Within PBEsol, Si: silicon with 1 As and 1 B added, and 3 Si removed, structure 389fe6 is found to have an energy relative to the initial configuration of -0.19 eV.